Calculated properties

calcium copper hydride Ca2CuH6 (I4/mmm, tetragonal) / linear response in PBEsol / electron-phonon mass enhancement parameter λ: 0.50
thorium platinum silicide Th2PtSi3 (Imm2, orthorhombic) / linear response in PBEsol / electron-phonon mass enhancement parameter λ: 0.30
scandium niobium arsenide ScNb2As (Cmcm, orthorhombic) / linear response in PBEsol / electron-phonon mass enhancement parameter λ: 0.33
Ti4Tc intermetallic (Cmcm, orthorhombic) / linear response in r2SCAN / electron-phonon mass enhancement parameter λ: 0.65